First-principles data

compound, space group, system, method, remark, E − E(parallel-spin start) [meV per Co atom]
MoCo2Al, Fm-3m, spins 90° spiral, DFT-LDA, doubtful, 22.15